{"formula": "monoclinic Ba₄WN₄Cl₂", "sg": "P2₁/m, #11", "xc": "r²SCAN+rVV10 and r²SCAN", "electron–LO-phonon coupling constant α_e": 3.02, "electron polaron stabilization energy [meV]": 100, "conduction-band polaron mass [m₀]": 1.3, "Fröhlich coupling constant α for holes": 7.29, "average longitudinal optical (LO) phonon energy [meV]": 32}
{"formula": "trigonal KCdZn₂(BO₃)₂F", "sg": "P-31c, #163", "xc": "r2SCAN meta-GGA", "electron–LO-phonon coupling constant α_e": 2.68, "electron polaron stabilization energy [meV]": 137, "conduction-band polaron mass [m₀]": 0.80, "average longitudinal optical (LO) phonon energy [meV]": 50}
{"formula": "BaZnS2", "sg": "Pnma", "xc": "r²SCAN+rVV10 and r²SCAN", "electron–LO-phonon coupling constant α_e": 1.98, "electron polaron stabilization energy [meV]": 62, "conduction-band polaron mass [m₀]": 0.84, "average longitudinal optical (LO) phonon energy [meV]": 31}
{"formula": "tetragonal Sr₄SbPO", "sg": "I4mm, #107", "xc": "r²SCAN+rVV10 and r²SCAN", "electron–LO-phonon coupling constant α_e": 1.24, "electron polaron stabilization energy [meV]": 34, "conduction-band polaron mass [m₀]": 0.36, "Fröhlich coupling constant α for holes": 1.93, "hole polaron stabilization energy [meV]": 54}
{"formula": "tetragonal SrCaMg₂F₈", "sg": "I-4, #82", "xc": "r2SCAN meta-GGA", "electron–LO-phonon coupling constant α_e": 5.76, "average longitudinal optical (LO) phonon energy [meV]": 40}
{"formula": "MgTi2O5", "sg": "P21", "xc": "r2SCAN meta-GGA", "electron–LO-phonon coupling constant α_e": 4.25, "electron polaron stabilization energy [meV]": 395, "Fröhlich coupling constant α for holes": 3.90, "hole polaron stabilization energy [meV]": 366, "average longitudinal optical (LO) phonon energy [meV]": 88}
{"formula": "tetragonal Y₂O₂(SeO₄)", "sg": "I4₁/acd, #142", "xc": "r2SCAN meta-GGA", "electron–LO-phonon coupling constant α_e": 2.67, "electron polaron stabilization energy [meV]": 160, "conduction-band polaron mass [m₀]": 1.4, "average longitudinal optical (LO) phonon energy [meV]": 58}
{"formula": "tetragonal Sm₂O₂Te", "sg": "I4/mmm, #139", "xc": "r2SCAN meta-GGA", "electron–LO-phonon coupling constant α_e": 5.04, "electron polaron stabilization energy [meV]": 183, "conduction-band polaron mass [m₀]": 14, "Fröhlich coupling constant α for holes": 2.03, "hole polaron stabilization energy [meV]": 70, "m_pol (holes) [m₀]": 0.89}
{"formula": "Rb2S5", "sg": "P212121", "xc": "r²SCAN+rVV10 and r²SCAN", "electron–LO-phonon coupling constant α_e": 3.32, "electron polaron stabilization energy [meV]": 51, "conduction-band polaron mass [m₀]": 2.6, "average longitudinal optical (LO) phonon energy [meV]": 15}
{"formula": "SrZn2Ti2O7", "sg": "Imm2", "xc": "r2SCAN meta-GGA", "electron–LO-phonon coupling constant α_e": 5.58, "average longitudinal optical (LO) phonon energy [meV]": 75}
{"formula": "BaBiNbO6", "sg": "P-31c", "xc": "r2SCAN meta-GGA", "electron–LO-phonon coupling constant α_e": 3.11, "electron polaron stabilization energy [meV]": 155, "average longitudinal optical (LO) phonon energy [meV]": 52}
{"formula": "B1 cesium hydride", "xc": "r²SCAN+rVV10 and r²SCAN", "electron–LO-phonon coupling constant α_e": 1.83, "electron polaron stabilization energy [meV]": 169, "conduction-band polaron mass [m₀]": 0.66, "Fröhlich coupling constant α for holes": 2.32, "hole polaron stabilization energy [meV]": 216, "m_pol (holes) [m₀]": 1.2}
{"formula": "rhombohedral Ho₃ScO₆", "sg": "R-3, #148", "xc": "r2SCAN meta-GGA", "electron–LO-phonon coupling constant α_e": 1.78, "electron polaron stabilization energy [meV]": 137, "conduction-band polaron mass [m₀]": 0.75, "average longitudinal optical (LO) phonon energy [meV]": 75}
{"formula": "ZrSnTe4", "sg": "Cmc21", "xc": "r²SCAN+rVV10 and r²SCAN", "electron–LO-phonon coupling constant α_e": 0.317, "electron polaron stabilization energy [meV]": 4.9, "conduction-band polaron mass [m₀]": 0.42, "Fröhlich coupling constant α for holes": 0.404, "hole polaron stabilization energy [meV]": 6.3, "m_pol (holes) [m₀]": 0.49}
{"formula": "elpasolite Cs2NaBiF6", "sg": "Fm-3m", "xc": "r2SCAN meta-GGA", "electron–LO-phonon coupling constant α_e": 9.87, "Fröhlich coupling constant α for holes": 16.1, "average longitudinal optical (LO) phonon energy [meV]": 34}
{"formula": "rhombohedral Rb₃(B₁₂H₁₂)I", "sg": "R-3m, #166", "xc": "r2SCAN meta-GGA", "electron–LO-phonon coupling constant α_e": 4.42, "electron polaron stabilization energy [meV]": 61, "conduction-band polaron mass [m₀]": 1.3, "average longitudinal optical (LO) phonon energy [meV]": 13}
{"formula": "monoclinic AgPtF₅", "sg": "C2/c, #15", "xc": "r2SCAN meta-GGA", "electron–LO-phonon coupling constant α_e": 3.76, "electron polaron stabilization energy [meV]": 113, "Fröhlich coupling constant α for holes": 3.72, "hole polaron stabilization energy [meV]": 109, "m_pol (holes) [m₀]": 9.8, "average longitudinal optical (LO) phonon energy [meV]": 28}
{"formula": "cubic TmNiSb", "sg": "F-43m, #216", "xc": "r2SCAN meta-GGA", "electron–LO-phonon coupling constant α_e": 0.212, "electron polaron stabilization energy [meV]": 5.1, "Fröhlich coupling constant α for holes": 0.126, "hole polaron stabilization energy [meV]": 3.1, "m_pol (holes) [m₀]": 0.32, "average longitudinal optical (LO) phonon energy [meV]": 24}
{"formula": "MgZn3O4", "sg": "Pmn21", "xc": "r2SCAN meta-GGA", "electron–LO-phonon coupling constant α_e": 0.974, "electron polaron stabilization energy [meV]": 72, "conduction-band polaron mass [m₀]": 0.31, "Fröhlich coupling constant α for holes": 2.96, "hole polaron stabilization energy [meV]": 225, "m_pol (holes) [m₀]": 4.9}
{"formula": "monoclinic LuBiO₄", "sg": "P2₁/c, #14", "xc": "r2SCAN meta-GGA", "electron–LO-phonon coupling constant α_e": 1.53, "electron polaron stabilization energy [meV]": 66, "conduction-band polaron mass [m₀]": 0.46, "Fröhlich coupling constant α for holes": 5.06, "hole polaron stabilization energy [meV]": 238, "average longitudinal optical (LO) phonon energy [meV]": 42}
{"formula": "tetragonal SrGa₂Te₄", "sg": "I422, #97", "xc": "r²SCAN+rVV10 and r²SCAN", "electron–LO-phonon coupling constant α_e": 0.525, "electron polaron stabilization energy [meV]": 10, "conduction-band polaron mass [m₀]": 0.23, "Fröhlich coupling constant α for holes": 0.757, "hole polaron stabilization energy [meV]": 15, "m_pol (holes) [m₀]": 0.36}
{"formula": "orthorhombic SrMgH₄", "sg": "Cmc2₁, #36", "xc": "r2SCAN meta-GGA", "electron–LO-phonon coupling constant α_e": 2.21, "electron polaron stabilization energy [meV]": 216, "conduction-band polaron mass [m₀]": 1.4, "Fröhlich coupling constant α for holes": 2.18, "hole polaron stabilization energy [meV]": 212, "m_pol (holes) [m₀]": 1.4}
{"formula": "Na2CaP4O12", "sg": "P4/nbm", "xc": "r2SCAN meta-GGA", "electron–LO-phonon coupling constant α_e": 2.97, "electron polaron stabilization energy [meV]": 184, "conduction-band polaron mass [m₀]": 0.95, "Fröhlich coupling constant α for holes": 5.60, "average longitudinal optical (LO) phonon energy [meV]": 60}
{"formula": "SrCa2MgF8", "sg": "P2/m", "xc": "r2SCAN meta-GGA", "electron–LO-phonon coupling constant α_e": 4.81, "electron polaron stabilization energy [meV]": 245, "conduction-band polaron mass [m₀]": 2.0, "average longitudinal optical (LO) phonon energy [meV]": 47}
{"formula": "orthorhombic BaSiN₂", "sg": "Cmce, #64", "xc": "r2SCAN meta-GGA", "electron–LO-phonon coupling constant α_e": 2.24, "electron polaron stabilization energy [meV]": 119, "conduction-band polaron mass [m₀]": 1.4, "Fröhlich coupling constant α for holes": 2.39, "hole polaron stabilization energy [meV]": 125, "m_pol (holes) [m₀]": 1.5}
{"formula": "BaYAgSeS2", "sg": "Cmcm", "xc": "r²SCAN+rVV10 and r²SCAN", "electron–LO-phonon coupling constant α_e": 2.25, "electron polaron stabilization energy [meV]": 61, "conduction-band polaron mass [m₀]": 1.3, "Fröhlich coupling constant α for holes": 2.09, "hole polaron stabilization energy [meV]": 56, "m_pol (holes) [m₀]": 1.0}
{"formula": "tetragonal AgIn₅Te₈", "sg": "P-42m, #111", "xc": "r²SCAN+rVV10 and r²SCAN", "electron–LO-phonon coupling constant α_e": 0.260, "electron polaron stabilization energy [meV]": 4.4, "conduction-band polaron mass [m₀]": 0.11, "average longitudinal optical (LO) phonon energy [meV]": 17}
{"formula": "monoclinic LaBiO₂Se", "sg": "P2₁/m, #11", "xc": "r2SCAN meta-GGA", "electron–LO-phonon coupling constant α_e": 2.18, "electron polaron stabilization energy [meV]": 89, "conduction-band polaron mass [m₀]": 1.4, "Fröhlich coupling constant α for holes": 2.94, "hole polaron stabilization energy [meV]": 120, "average longitudinal optical (LO) phonon energy [meV]": 39}
{"formula": "Ca6GeO8", "sg": "Fm-3m", "xc": "r2SCAN meta-GGA", "electron–LO-phonon coupling constant α_e": 1.90, "electron polaron stabilization energy [meV]": 139, "conduction-band polaron mass [m₀]": 0.61, "Fröhlich coupling constant α for holes": 4.13, "hole polaron stabilization energy [meV]": 314, "average longitudinal optical (LO) phonon energy [meV]": 72}
{"formula": "Ca3SeO6", "sg": "R-3", "xc": "r2SCAN meta-GGA", "electron–LO-phonon coupling constant α_e": 2.34, "electron polaron stabilization energy [meV]": 178, "conduction-band polaron mass [m₀]": 1.2, "Fröhlich coupling constant α for holes": 5.63, "average longitudinal optical (LO) phonon energy [meV]": 74}
{"formula": "orthorhombic Ca(HF₂)₂ (calcium hydrogen difluoride)", "sg": "Fddd, #70", "xc": "r2SCAN meta-GGA", "electron–LO-phonon coupling constant α_e": 3.90, "electron polaron stabilization energy [meV]": 387, "conduction-band polaron mass [m₀]": 1.4, "Fröhlich coupling constant α for holes": 12.6, "average longitudinal optical (LO) phonon energy [meV]": 94}
{"formula": "trigonal CaBi₂O₆", "sg": "P-31m, #162", "xc": "r2SCAN meta-GGA", "electron–LO-phonon coupling constant α_e": 1.40, "electron polaron stabilization energy [meV]": 83, "conduction-band polaron mass [m₀]": 0.49, "Fröhlich coupling constant α for holes": 4.82, "hole polaron stabilization energy [meV]": 305, "average longitudinal optical (LO) phonon energy [meV]": 58}